Formula & Symmetry & Functional & Remark & Result \\
\hline
SrMn$_2$Te$_3$ & #164 & HSE06 & not the ground state & unit cell volume 174.7 Å³; number of atoms in the cell 6 \\
Tl2MgBr2Cl2 & I4/mmm & r2SCAN & - & unit-cell volume (Z = 2) 411.6 Å³ \\
Ag$_2$HfO$_3$ & #185 & r2SCAN & - & unit cell volume 365.8 Å³; number of atoms in the cell 24 \\
RaThO$_3$ & #127 & r2SCAN & - & unit-cell volume 190.2 Å³; number of atoms in the cell 10 \\
InGa$_2$As$_3$ & #156 & LDA & - & volume of the conventional unit cell 143.1 Å³; number of formula units Z 1; volume per atom 23.84 Å³ \\
FeRh$_2$In & #123 & r2SCAN & - & volume of the unit cell (Z = 1) 59.78 Å³; volume per atom 14.94 Å³ \\
K$_3$CuO$_2$ & #136 & PBE & - & unit-cell volume 264.2 Å³; number of formula units Z 2; volume per atom 22.02 Å³ \\
rutile palladium dioxide & - & PBEsol & - & unit-cell volume (6 atoms) 64.38 Å³ \\
CuPdSn$_8$ & #21 & BLYP & - & cell volume (20 atoms) 553.4 Å³ \\
Ag$_3$NbS$_2$TeSe & #8 & r2SCAN & - & cell volume V (Z = 2) 468.2 Å³; volume per atom 29.26 Å³ \\
cadmium telluride & #136 & r2SCAN & - & unit cell volume (Z = 4) 297.1 Å³ \\
SrOs$_2$Si$_2$ & #139 & PBE & - & volume of the unit cell 183.6 Å³; number of formula units Z 2; volume per atom 18.36 Å³ \\
Ta2CuAl5 & P4/mmm & r2SCAN & - & volume of the unit cell (Z = 1) 123.7 Å³; volume per atom 15.46 Å³ \\
CoNi$_5$ & #187 & OFR2 & - & volume of the conventional unit cell (Z = 1) 62.41 Å³ \\
CrB-type ScSi & Cmcm & HSEsol & - & cell volume (Z = 4) 140.9 Å³ \\
CsMgMn$_3$As$_3$ & #28 & r²SCAN+rVV10 & - & unit cell volume (Z = 2) 384.6 Å³; volume per atom 24.04 Å³ \\
Sr$_3$Y$_4$O$_9$ & #146 & PBEsol & - & conventional cell volume (hexagonal axes, 48 atoms) 758.9 Å³ \\
Mg2InRuO6 & R3 & r2SCAN & - & unit cell volume (hexagonal axes) 329.4 Å³; number of atoms in the cell 30; volume per atom 10.98 Å³ \\
Cd$_4$Rb$_3$KCl$_{12}$ & Im$\bar{3}$m, #229 & MACE-MPA-0 (machine-learned potential) & - & cell volume V (40 atoms) 1183 Å³ \\
YHOSe & #11 & MACE-MPA-0+D3(BJ) (machine-learned potential) & - & unit cell volume (8 atoms) 132.2 Å³; volume per atom 16.52 Å³ \\
VSi2 & Pnma & r2SCAN & - & conventional cell volume 160.9 Å³; number of atoms in the cell 12 \\
TaSbO$_4$ & #15 & r2SCAN & - & unit cell volume 328.6 Å³; number of formula units Z 4 \\
Zn2Cd2SeTe3 & Amm2 & HISS+SOC & - & volume of the unit cell (16 atoms) 479.3 Å³ \\
LaFe$_2$Ge$_2$ & #139 & PET-OMat-S (machine-learned potential) & - & unit-cell volume (10 atoms) 175.3 Å³ \\
FeV$_2$S$_6$ & #12 & r2SCAN & - & conventional cell volume (Z = 2) 333.4 Å³; volume per atom 18.52 Å³ \\
TaNbAu$_{10}$ & #12 & r²SCAN+D3(BJ)-ATM & - & volume of the unit cell 419.3 Å³; number of formula units Z 2 \\
PbAl$_2$HfO$_6$ & #155 & r2SCAN & - & conventional cell volume (hexagonal axes, 30 atoms) 312.9 Å³ \\
Hg$_4$SSe$_2$Te & #8 & PET-OMat-S (machine-learned potential) & - & cell volume V (16 atoms) 521.2 Å³ \\
CrON & #12 & r2SCAN & - & cell volume (12 atoms) 100.7 Å³; volume per atom 8.390 Å³ \\
Rb$_2$MgZnAu$_2$Te$_4$ & #21 & MACE-MPA-0 (machine-learned potential) & - & unit cell volume 709.8 Å³; number of formula units Z 2 \\
BiMoO$_4$ & #119 & r²SCAN+rVV10 & - & cell volume V 184.0 Å³; number of formula units Z 2 \\
CsAgCrO$_3$ & #15 & PBE+U & - & unit cell volume (Z = 4) 469.4 Å³; volume per atom 19.56 Å³ \\